Calculated properties

Q: What does r2SCAN+rVV10 give for Pm-3m CoGa(110) on Fm-3m SrO(100)?
A: The minimum distance across the interface d_min is 1.93 Å and the interface dipole is 2.09 eV.

Q: What does DFT-r2SCAN give for MgZnAl6 (Amm2)?
A: The volume per atom is 16.5 Å³/atom.

Task: estimate the r2SCAN+U result for rhombohedral Mg₂TaWO₆ (R3).
Answer: average volume of magnesium atoms by Bader partitioning 4.8 Å³, average volume of tantalum atoms by Bader partitioning 9.0 Å³, average volume of tungsten atoms by Bader partitioning 13.2 Å³ and average volume of oxygen atoms by Bader partitioning 13.3 Å³

Q: What does DFT-r2SCAN give for GdPtGe2 (Immm)?
A: The germanium 4s occupation number per atom is 1.4, the mean energy of the filled germanium 4s states measured from the Fermi level is -9.15 eV, the germanium 4p occupation number per atom is 2.8 and the mean energy of the filled germanium 4p states measured from the Fermi level is -3.64 eV.

Task: estimate the PBEsol+DMFT result for D03 Fe₃Ga.
Answer: maximum long-time d-shell magnetic moment in the paramagnetic phase 2.267 Bohr magnetons and maximum equal-time d-shell moment 2.570 Bohr magnetons

Q: What does DFT-r2SCAN give for orthorhombic Cr₂AsP (Pmmn)?
A: The electric field gradient Vzz at Cr is -2.31 ×10²¹ V/m², the asymmetry parameter of the electric field gradient at Cr is 0.48, the Cr NQCC (absolute value) is 8.38 MHz, the highest pure quadrupole resonance frequency of chromium is 4.35 MHz, the electric field gradient Vzz at As is 2.19 ×10²¹ V/m² and the asymmetry parameter of the electric field gradient at As is 0.08.

Task: estimate the DFT-r2SCAN result for the (151) face of orthorhombic Mn₂Rh (Cmcm).
Answer: work function 4.29 eV

Task: estimate the DFT-r2SCAN result for tetragonal Zr₂MoGa₂ (P4/mbm).
Answer: ρλ along the worst axis 17.2 ×10⁻¹⁶ Ω m²